CuZn₂BS₄ (No. 82) by HSE06 -> conventional cell volume 271.0 Å³, number of formula units Z 2
Cd₁₃Br₂₄ (No. 147) by r2SCAN+rVV10 -> conventional cell volume (37 atoms) 1014 Å³